Simulation summary

Calculations on BeW2B [Amm2, #38] with r2SCAN yield a magnitude of CQ(B) of 0.074 MHz and a highest-frequency B NQR line of 0.038 MHz. With r2SCAN, we obtain for CrKS2 [R-3m, #166] a magnitude of CQ(Cr) of 3.77 MHz, a highest-frequency Cr NQR line of 1.89 MHz, a principal component of the electric field gradient at the sulfur site of -2.31 ×10²¹ V/m², a S quadrupolar asymmetry parameter ηQ of 0.00, a magnitude of CQ(S) of 3.88 MHz and a highest-frequency S NQR line of 1.94 MHz. Calculations on Cr4GaGeN2 [P-6m2] with r2SCAN yield a magnitude of CQ(Ge) of 74.2 MHz, a highest-frequency Ge NQR line of 12.3 MHz, a principal component of the electric field gradient at the nitrogen site of 0.53 ×10²¹ V/m², a N quadrupolar asymmetry parameter ηQ of 0.01, a magnitude of CQ(N) of 0.262 MHz and a highest-frequency N NQR line of 0.197 MHz. Calculations on CrTaZr [Imma, #74] with r2SCAN yield a magnitude of CQ(Ta) of 382 MHz, a highest-frequency Ta NQR line of 81.8 MHz, a principal component of the electric field gradient at the chromium site of -1.35 ×10²¹ V/m², a Cr quadrupolar asymmetry parameter ηQ of 0.01, a magnitude of CQ(Cr) of 4.89 MHz and a highest-frequency Cr NQR line of 2.45 MHz. With r2SCAN+rVV10, we obtain for PaOBr [R-3m] a magnitude of CQ(Br) of 25.7 MHz and a highest-frequency Br NQR line of 12.9 MHz. Calculations on GaMnSe3 [Cmc21, #36] with r2SCAN+rVV10 yield a magnitude of CQ(Ga) of 13.1 MHz and a highest-frequency Ga NQR line of 7.13 MHz. Calculations on InCuNa2F8 [P-1, #2] with r2SCAN yield a magnitude of CQ(Cu) of 136 MHz, a highest-frequency Cu NQR line of 67.9 MHz, a principal component of the electric field gradient at the indium site of 23.7 ×10²¹ V/m², an In quadrupolar asymmetry parameter ηQ of 0.25, a magnitude of CQ(In) of 442 MHz and a highest-frequency In NQR line of 73.3 MHz. With r2SCAN, we obtain for Al4FeY2Ge2 [I4/mmm, #139] a magnitude of CQ(Al) of 13.9 MHz, a highest-frequency Al NQR line of 3.71 MHz, a principal component of the electric field gradient at the germanium site of 2.74 ×10²¹ V/m², a Ge quadrupolar asymmetry parameter ηQ of 0.02, a magnitude of CQ(Ge) of 13.0 MHz and a highest-frequency Ge NQR line of 2.17 MHz. Calculations on Ba3NiC3N3 [P63/m, #176] with r2SCAN yield a magnitude of CQ(Ni) of 9.11 MHz, a highest-frequency Ni NQR line of 4.55 MHz, a principal component of the electric field gradient at the carbon site of -5.58 ×10²¹ V/m², a C quadrupolar asymmetry parameter ηQ of 0.10, a principal component of the electric field gradient at the nitrogen site of -4.76 ×10²¹ V/m² and a N quadrupolar asymmetry parameter ηQ of 0.77. Calculations on Sc8NiGa2 [C2/m] with r2SCAN yield a magnitude of CQ(Ga) of 16.8 MHz and a highest-frequency Ga NQR line of 8.55 MHz. Calculations on SrCo2Si [R-3m] with r2SCAN yield a magnitude of CQ(Co) of 44.7 MHz, a highest-frequency Co NQR line of 9.58 MHz, a principal component of the electric field gradient at the silicon site of 5.27 ×10²¹ V/m² and a Si quadrupolar asymmetry parameter ηQ of 0.00. With r2SCAN, we obtain for GaInZnPd [Cm, #8] a magnitude of CQ(Zn) of 13.6 MHz, a highest-frequency Zn NQR line of 4.00 MHz, a principal component of the electric field gradient at the indium site of -11.8 ×10²¹ V/m², an In quadrupolar asymmetry parameter ηQ of 0.61, a magnitude of CQ(In) of 220 MHz and a highest-frequency In NQR line of 35.5 MHz. Calculations on ZnCa2SrBa [P4/mmm, #123] with r2SCAN yield a magnitude of CQ(Ca) of 3.60 MHz and a highest-frequency Ca NQR line of 0.769 MHz. Calculations on TlNaCs2Sb2 [Ibam, #72] with r2SCAN+rVV10 yield a magnitude of CQ(Sb) of 374 MHz and a highest-frequency Sb NQR line of 112 MHz. With r2SCAN+U, we obtain for NiCsAsF6 [C2, #5] a magnitude of CQ(Ni) of 33.1 MHz, a highest-frequency Ni NQR line of 16.6 MHz, a principal component of the electric field gradient at the arsenic site of -14.8 ×10²¹ V/m², an As quadrupolar asymmetry parameter ηQ of 0.24, a magnitude of CQ(As) of 111 MHz and a highest-frequency As NQR line of 56.1 MHz. With r2SCAN, we obtain for scheelite-type SmAsO4 a magnitude of CQ(O) of 8.38 MHz and a highest-frequency O NQR line of 2.49 MHz.